DFT results

r²SCAN predicts that Cu3 Sb1 Te3 W1 [R3m, No. 160] has a bulk modulus of 37 GPa. r²SCAN gives the (0001) face of Ge1 Ni2 [P6₃/mmc, No. 194] (terminated by a half layer of Ni, with NiGe beneath) a mean tensile surface stress (τ11 + τ22)/2 of 2.3 N/m. r²SCAN predicts that TiO2 [C2/m] has a bulk modulus of 173 GPa. In experiments on TiO2 (phase not stated), the bulk modulus is 208 GPa. r²SCAN+rVV10 predicts that Au1 O4 S1 [P-1, No. 2] (at 300 K) has a thermal-conductivity-weighted median phonon group velocity of 1.8 km/s.